At the VASP (PBE, rigid bands) level, Cl|Ge1Si1|H at −3% strain with 3.3×10¹² electrons per cm² shows an electric-field-induced change in E$_{g}$ of 67 meV, a gate voltage of -0.0425 V and a capacitance equivalent thickness of 1.67 nm.
According to our DFT code (LDA, rigid bands), a 1% tensile-strained Br/Si$_{3}$/methyl film with a sheet electron concentration of 19×10¹² cm⁻² has an electric-field-induced change in E$_{g}$ of 25 meV and a capacitance equivalent thickness of 1.46 nm.
At the VASP (PBE, rigid bands) level, the Si$_{3}$Ge$_{2}$Si$_{1}$ film with CH$_{3}$ top and H bottom termination at +1.5% strain and 8×10¹² holes/cm² shows an electric-field-induced change in E$_{g}$ of -175 meV.
At the r2SCAN meta-GGA level, Br|Si2Ge2|CN with 6×10¹² electrons per cm² shows an electric-field-induced change in E$_{g}$ of -142 meV.
At the DFT code (LDA, rigid bands) level, a 2.5% compressively strained, Br/H-terminated Ge$_{2}$ slab with a 2D electron density of 1.5×10¹³ cm⁻² shows an electric-field-induced change in E$_{g}$ of 27 meV.
At the VASP (PBE, rigid bands) level, the F–Si$_{2}$Ge$_{4}$–H film strained by −1.5% at a sheet hole density of 8 × 10¹² cm⁻² shows an electric-field-induced change in E$_{g}$ of -169 meV.